First-principles data

DFT (r2SCAN) predicts that Bi$_{6}$GaNb$_{3}$O$_{18}$ in P1 has a bulk modulus of 76 GPa.
SevenNet-l3i5+D3(BJ) (machine-learned potential) predicts that KC2N5H4O6 in P1 (remark: doubtful: it relaxed to a cell whose proportions differ from the given one's by over 8%) has a bulk modulus of 15 GPa.
r²SCAN+rVV10 gives I$_{8}$Na$_{6}$Sn in Fm-3m a bulk modulus of 17 GPa.
DFT (r2SCAN) gives potassium tin tribromide in R3c a bulk modulus of 7 GPa.
DFT (PBEsol) gives Ga$_{3}$IrLa in I4mm a bulk modulus of 100 GPa.
MACE-MPA-0 (machine-learned potential) predicts that BaF$_{6}$Mn$_{2}$ in P-31m has a bulk modulus of 55 GPa.
DFT (PBEsol) predicts that CuMg$_{3}$Rh$_{2}$ in P4/mmm has a bulk modulus of 107 GPa.
DFT (PBEsol) gives Al$_{5}$Co$_{4}$Ir in P4/mmm a bulk modulus of 204 GPa.
r²SCAN+rVV10 gives C6H20I4N2O2Pb in P21/c a bulk modulus of 17 GPa.
hybrid DFT (HSE06) predicts that dimanganese nitride in P-31m (remark: doubtful) has a bulk modulus of 120 GPa.
DFT (r2SCAN) gives BaGeO$_{6}$W in P-31c a bulk modulus of 104 GPa.
DFT (PBEsol) gives AlIn$_{2}$Ni$_{12}$Te$_{2}$ in I4mm a bulk modulus of 151 GPa.
MACE-MPA-0 (machine-learned potential) gives CuGaLa$_{2}$Sb in P4/mmm a bulk modulus of 48 GPa.
DFT (r2SCAN) predicts that L12 Pt$_{3}$Y has a bulk modulus of 186 GPa.
DFT (r2SCAN) gives CaP4O11 in P21/c a bulk modulus of 31 GPa.
PET-OMat-S (machine-learned potential) predicts that In4GaAs2Bi3 in R3m has a bulk modulus of 35 GPa.
DFT (r2SCAN) predicts that VMoN2 in P63/mmc has a bulk modulus of 297 GPa.
r²SCAN+rVV10 gives HgNa$_{2}$Te in Fm-3m a bulk modulus of 25 GPa.
PET-OMat-S (machine-learned potential) gives CrNi$_{6}$Pt in P4/mmm a bulk modulus of 196 GPa.
r²SCAN+rVV10 predicts that F$_{2}$Mo$_{5}$O$_{14}$ in Cm has a bulk modulus of 57 GPa.
DFT (r2SCAN) gives bcc vanadium metal a bulk modulus of 194 GPa. Measurements on it find a bulk modulus of 155.6 GPa (bcc, 298 K, derived from single-crystal elastic constants).
DFT (PBEsol) gives Cs2ZnClI3 in Immm a bulk modulus of 14 GPa.
r²SCAN+rVV10 predicts that monoclinic Y4SiPTe2 in #10 has a bulk modulus of 73 GPa.
DFT (PBEsol) gives Cs4BiPO5 in Cm a bulk modulus of 19 GPa.